Calculated properties

formula; symmetry; functional; result
Ra5TeS4; C2/m, No. 12; r2SCAN+rVV10; "5s orbital population per Te atom (occupied states) 1.9; occupied Te 5s band center relative to the valence band maximum -9.09 eV; 5p orbital population per Te atom (occupied states) 5.4; occupied Te 5p band center relative to the valence band maximum -0.65 eV; 3p orbital population per S atom (occupied states) 5.5; occupied S 3p band center relative to the valence band maximum -1.09 eV"
C12H22CdN4O14; P-1, No. 2; r2SCAN+rVV10; "2p orbital population per N atom (occupied states) 3.7; occupied N 2p band center relative to the valence band maximum -4.82 eV; 1s orbital population per H atom (occupied states) 0.5; occupied H 1s band center relative to the valence band maximum -6.00 eV; 4d orbital population per Cd atom (occupied states) 10; occupied Cd 4d band center relative to the valence band maximum -5.92 eV"
Sb3AsTe3; R-3m; r2SCAN+rVV10; "4p orbital population per As atom (occupied states) 3.3; occupied As 4p band center relative to the Fermi level -3.51 eV; 5s orbital population per Te atom (occupied states) 1.9; occupied Te 5s band center relative to the Fermi level -11.84 eV; 5p orbital population per Te atom (occupied states) 4.2; occupied Te 5p band center relative to the Fermi level -3.39 eV"
Li4Mn3Fe(BO3)4; P1; r2SCAN+U; "3d orbital population per Mn atom (occupied states) 5.2; occupied Mn 3d band center relative to the valence band maximum -2.58 eV; 3d orbital population per Fe atom (occupied states) 6.2; occupied Fe 3d band center relative to the valence band maximum -3.23 eV; 2p orbital population per B atom (occupied states) 1.0; occupied B 2p band center relative to the valence band maximum -5.91 eV"